DFT results

With DFT (LDA), we obtain for PtNi2Pb [I-4m2, No. 119] a conventional cell volume of 113.3 Å³ and a number of atoms in the cell of 8. With DFT-HSE06, we obtain for Sc5CuS8 [F-43m, No. 216] a cell volume V of 1190 Å³ and a number of formula units Z of 4. Calculations on Bi2O2S [Pnnm] with r²SCAN+rVV10 yield a unit cell volume of 176.0 Å³ and a number of formula units Z of 2. With DFT-r2SCAN, we obtain for RbAlBr5Cl [P1, No. 1] a cell volume V of 305.5 Å³ and a number of formula units Z of 1. With rVV10, we obtain for Zn2SiGeSe6 [R3] a volume of the unit cell (hexagonal axes) of 692.7 Å³ and a number of formula units Z of 3. With DFT-r2SCAN, we obtain for Ag2Ga5Al [I4/mmm, No. 139] a unit cell volume of 277.1 Å³ and a number of formula units Z of 2. Calculations on anti-CdI2-type silver(I) oxide with DFT (LDA) yield a unit cell volume (3 atoms) of 39.47 Å³ and a volume per atom of 13.16 Å³. With DFT-HSE06, we obtain for Au3Zn [P4/mmm, No. 123] a unit cell volume (Z = 1) of 66.96 Å³. With PET-OMat-S (machine-learned potential), we obtain for NdPd2As2 [I4/mmm, No. 139] a volume of the unit cell (Z = 2) of 194.7 Å³. Calculations on dihafnium nitride [Pnnm, No. 58] with DFT-r2SCAN yield a unit-cell volume (6 atoms) of 91.68 Å³. With DFT-PBEsol, we obtain for In2Al3AsSb4 [R3m, No. 160] a volume of the conventional unit cell (hexagonal axes) of 898.9 Å³ and a number of formula units Z of 3. Calculations on Zn7Ag [P-6m2, No. 187] with vdW-DF-C09 yield a volume of the conventional unit cell (8 atoms) of 109.9 Å³ and a volume per atom of 13.73 Å³. With DFT-r2SCAN, we obtain for Li10Pd2O7 [I-4m2, No. 119] a unit cell volume of 338.6 Å³ and a number of formula units Z of 2. Calculations on InGa2SbN4 [P-42m, No. 111] with SevenNet-l3i5 (machine-learned potential) yield a unit-cell volume of 113.5 Å³, a number of atoms in the cell of 8 and a volume per atom of 14.18 Å³. Calculations on ScNi2Pb [Fm-3m, No. 225] with DFT-r2SCAN yield a unit-cell volume of 250.7 Å³ and a number of formula units Z of 4. With DFT-PBEsol, we obtain for α-vanadium(V) oxide [Pmmn, No. 59] a cell volume of 174.9 Å³, a number of formula units Z of 2 and a volume per atom of 12.50 Å³.